MnRhSi [Pnma] by DFT-r2SCAN → mean Bader charge (Mn) 0.85 e, mean Bader charge (Rh) -1.27 e, mean Bader charge (Si) 0.41 e